Formula & Symmetry & Method & Remark & Result \\
\hline
F6 In1 Rb1 Tl2 & R-3 & HSE & - & total spin moment 0.00 μB per formula unit \\
O1 Se1 Te1 & P2$_{1}$/c & r2SCAN+rVV10 & - & total magnetic moment 0.00 μB/formula unit \\
Ba35GdGe16O4 & Pm & r2SCANh & the magnetic order is undecided & net magnetic moment 8.00 μB per formula unit \\
Ag1 Cu1 Ni6 & C2/m & GGA-PBEsol & another spin order may be lower & magnetic moment 3.03 μB/formula unit \\
Al2 Mg2 Mn1 Ru1 & Cmmm & HSE & another spin order may be lower & total spin moment per formula unit 3.59 μB \\
N3 Re2 W1 & P4/mmm & r²SCAN & - & total spin moment 0.00 μB per formula unit \\
Fe2 Mn1 V4 & C2/m & r²SCAN & - & magnetic moment 0.00 μB per formula unit \\
B2 Mo1 Zr1 & Amm2 & r²SCAN & - & total magnetic moment per formula unit 0.00 μB \\
F5 Ni3 O1 & Pm & r2SCAN+U & - & magnetic moment 0.00 μB/formula unit \\
CoNiMn2 & P4/mmm & mBEEF & - & total spin moment per formula unit 9.22 μB \\
Cu5 Ga2 Ni3 Zn5 & P4mm & r²SCAN & the magnetic order is undecided & net moment per formula unit 0.08 μB \\
Ni1 O4 Sr3 & Pm-3m & PBEsol+U & not the ground state & net magnetic moment 2.0 μB/formula unit \\
Cu1 Lu2 Na1 Se4 & P2/m & r2SCAN+rVV10 & - & net moment per formula unit 0.00 μB \\
rock-salt CrN & Fm-3m & GGA-PBE & not the ground state; doubtful & magnetic moment 2.68 μB per formula unit \\
Mn2FeSb & Cmcm & r²SCAN & - & magnetic moment 9.89 μB per formula unit \\
Al2 La1 Rh3 & P6/mmm & GGA-PBEsol & - & total spin moment per formula unit 0.00 μB \\
B1 I1 N1 & Aem2 & r2SCAN+rVV10 & - & total magnetic moment per formula unit 0.00 μB \\
Nb5Cu4Si4 & I4/m & r²SCAN & - & total magnetic moment per formula unit 0.00 μB \\
Pd2 Pr1 Si2 & I4/mmm & r²SCAN & 4f moments left out & magnetic moment 0.00 μB per formula unit \\
Bi1 La12 Si5 & Immm & r²SCAN & - & total spin moment 3.45 μB per formula unit \\
Gd1 Na3 O3 & I4$_{1}$32 & r²SCAN & - & total spin moment per formula unit 0.00 μB \\
RbFeF3 & Pm-3m & LDA+U & not the ground state & net magnetic moment 0.00 μB/formula unit \\
Zr2VCr & R-3m & HSE & another spin order may be lower & total magnetic moment per formula unit 1.99 μB \\
Zn3SiSb2Te2 & P-4m2 & r2SCAN+rVV10 & - & total magnetic moment per formula unit 0.00 μB \\
La1 Rb1 S4 Si1 & Pnma & r²SCAN & - & net moment 0.00 μB/formula unit \\
As4 Fe1 Mn3 & P-3m1 & r²SCAN & - & magnetic moment per formula unit 13.9 μB \\
Se3 Zr1 & P2$_{1}$/m & r2SCAN+D4 & - & total spin moment per formula unit 0.00 μB \\
As3 Ga3 In2 S3 & Pmm2 & HSE & - & total magnetic moment per formula unit 0.00 μB \\
CaSm16Zn7Sb32 & I-42m & r2SCAN+rVV10 & 4f moments left out & magnetic moment per formula unit 0.00 μB \\
In2 Mg1 Ti2 & P4/mbm & r²SCAN & - & magnetic moment 0.00 μB/formula unit \\
Ag1 Mn1 O2 & R-3m & GGA-PBEsol & another spin order may be lower & total spin moment per formula unit 2.25 μB \\
Gd2CoGa3 & P6/mmm & r²SCAN & - & net moment 13.71 μB/formula unit \\